hexagonal lutetium sesquioxide (P6/mmm); revPBE; conventional cell volume: 92.56 Å³; number of formula units Z: 1
Gd2CBr (R-3m); r2SCAN+rVV10; conventional cell volume (hexagonal axes, Z = 3): 255.4 Å³; volume per atom: 21.28 Å³
hexagonal GeRu (P6/mmm); r²SCAN; cell volume V (Z = 3): 99.30 Å³
trigonal CSi2 (P-3m1); GGA-PBEsol; unit cell volume: 76.51 Å³; number of formula units Z: 2
La2NiAlO6 (R-3); MACE-MPA-0 (machine-learned potential); unit-cell volume (hexagonal axes): 346.9 Å³; number of atoms in the cell: 30; volume per atom: 11.56 Å³
monoclinic B3Cr2W (C2/m); GGA-PBEsol; unit cell volume: 214.8 Å³; number of formula units Z: 4; volume per atom: 8.950 Å³
rock salt stannous sulfide; r²SCAN (remark: doubtful: the cell's symmetry or starting geometry may have kept it from a lower structure); unit cell volume (Z = 4): 195.8 Å³; volume per atom: 24.48 Å³
Ge2BiGaSe5 (Cm); HSE; unit cell volume: 510.0 Å³; number of formula units Z: 2; volume per atom: 28.33 Å³
monoclinic BaCsRbS4Th (P2/m); r²SCAN; cell volume: 265.9 Å³; number of formula units Z: 1
SnO (Fm-3m); GGA-PBEsol; volume of the conventional unit cell (8 atoms): 128.0 Å³; volume per atom: 16.00 Å³
rhombohedral N3RbZn4 (R-3m); r²SCAN; volume of the unit cell (hexagonal axes, Z = 3): 326.6 Å³
cubic CuNi2S4 (Fd-3m); SevenNet-0 (machine-learned potential); volume of the unit cell: 869.2 Å³; number of formula units Z: 8; volume per atom: 15.52 Å³